Simulation summary

GGA-PBEsol predicts that Au3Ag4Zn2In3 in P3m1 has a cell volume V of 216.0 Å³, a number of formula units Z of 1 and a volume per atom of 18.00 Å³.
GGA-PBE predicts that Sc3Al in P63/mmc has a conventional cell volume (Z = 2) of 173.9 Å³ and a volume per atom of 21.74 Å³.
r²SCAN+SOC gives BaLa2Zn2 in Cmmm a unit-cell volume of 334.3 Å³ and a number of formula units Z of 2.
SevenNet-0 (machine-learned potential) gives K2PtSe2 in Cmc21 a unit cell volume (Z = 4) of 574.6 Å³.
OFR2 gives HfAuZn4 in P6/mmm a volume of the unit cell of 92.88 Å³ and a number of atoms in the cell of 6.
r²SCAN predicts that Ca2BiInO6 in R3 has a volume of the unit cell (hexagonal axes, Z = 3) of 408.9 Å³ and a volume per atom of 13.63 Å³.
GGA-PBEsol predicts that Ir3Mg in Cmmm has a unit cell volume of 114.2 Å³ and a number of atoms in the cell of 8.
optB88-vdW gives RbKZnTe in F-43m a unit cell volume of 587.6 Å³ and a number of formula units Z of 4.